[PET-OMat-S (machine-learned potential)] AuPd2InSn2 (P-3m1): unit cell volume = 122.8 Å³, number of atoms in the cell = 6, volume per atom = 20.47 Å³
[r²SCAN+rVV10] ScP (P63/mmc, #194): cell volume = 151.9 Å³, number of formula units Z = 4
[HSE06] Zn4Hg2SeTe5 (P3m1, #156): unit cell volume (Z = 1) = 359.9 Å³, volume per atom = 29.99 Å³
[r2SCAN] Zn2Cu8Ti (C2/m, #12): unit-cell volume = 269.3 Å³, number of atoms in the cell = 22
[r2SCAN] cubic CrN (remark: not the ground state): volume of the unit cell (8 atoms) = 73.62 Å³
[optB88-vdW] PtTiTe4 (C2/m, #12): unit cell volume = 343.2 Å³, number of formula units Z = 2
[r2SCAN] ZnNi8Ge2 (C2/m, #12): cell volume V = 247.3 Å³, number of atoms in the cell = 22, volume per atom = 11.24 Å³
[PET-OMAD-S (machine-learned potential)] Bi2GaSr (P4/mmm, #123): volume of the conventional unit cell (4 atoms) = 113.6 Å³
[HSE06] TlFe(BO3)2 (R-3): cell volume (hexagonal axes, 30 atoms) = 303.9 Å³
[SevenNet-0 (machine-learned potential)] Cu2AgAu (P2/m): volume of the unit cell (Z = 1) = 60.85 Å³, volume per atom = 15.21 Å³
[optB88-vdW] Cu7Ge (Fm-3m): conventional cell volume = 397.2 Å³, number of formula units Z = 4
[r²SCAN+rVV10] Bi2NiTi4 (I4/mcm, #140): volume of the conventional unit cell (Z = 4) = 536.2 Å³
[PBE+D3] 1T-SnSSe: unit cell volume = 73.87 Å³, number of formula units Z = 1
[LDA] ordered In0.5Ga0.5P0.5As0.5 (P2221, #17): cell volume V (8 atoms) = 187.3 Å³
[PET-OMat-S (machine-learned potential)] Ga4AlP4As (Imm2): unit cell volume = 428.0 Å³, number of atoms in the cell = 20
[r2SCAN] Ra2NaO6I (Fm-3m, #225): volume of the conventional unit cell (Z = 4) = 613.2 Å³
[PBEsol] CrW2Ta2Ti (C2/m, #12): unit cell volume (12 atoms) = 191.0 Å³, volume per atom = 15.92 Å³
[PBEsol] Ni2KSe2 (I4/mmm, #139): unit cell volume = 192.0 Å³, number of atoms in the cell = 10, volume per atom = 19.20 Å³
[r²SCAN+rVV10] AlGaTe2 (P63mc, #186): volume of the unit cell = 246.4 Å³, number of formula units Z = 2
[PET-MAD-S 1.6 (machine-learned potential)] AgZn2W (P4/mmm, #123): volume of the conventional unit cell (4 atoms) = 60.39 Å³, volume per atom = 15.10 Å³
[PBE] zinc-blende SiGe (F-43m, #216): conventional cell volume = 179.0 Å³, number of formula units Z = 4
[MACE-MPA-0 (machine-learned potential)] ε-CoSi: volume of the conventional unit cell (Z = 4) = 85.90 Å³, volume per atom = 10.74 Å³
[LDA] full-Heusler SnNi2Ti: cell volume V (16 atoms) = 212.9 Å³
[PET-OMat-S (machine-learned potential)] Al4Co5Si (P4/mmm, #123): unit-cell volume = 114.2 Å³, number of atoms in the cell = 10, volume per atom = 11.42 Å³
[PBE] FeAu2ScO4 (C2/m, #12): unit cell volume (16 atoms) = 215.3 Å³
[HSE06] SnCaSe2 (P4/mmm, #123): volume of the unit cell = 107.2 Å³, number of formula units Z = 1
[r²SCAN+rVV10] Al7CuLa2 (P4mm, #99): unit cell volume (Z = 1) = 201.9 Å³
[PBEsol] InAu3Sb (P3m1, #156): volume of the unit cell (5 atoms) = 108.2 Å³, volume per atom = 21.65 Å³
[HSE06] Tl2Te (P-3m1, #164): cell volume V (Z = 1) = 113.1 Å³
[vdW-DF3-opt2] Cu2YSi (Cmcm, #63): volume of the conventional unit cell = 256.4 Å³, number of formula units Z = 4
[r²SCAN+U+rVV10] Ni2Cs3Cl8 (C2, #5): unit cell volume = 809.9 Å³, number of formula units Z = 2
[PBEsol] BaSr2LaIn4 (I4/mmm): unit-cell volume (Z = 4) = 1041 Å³, volume per atom = 32.52 Å³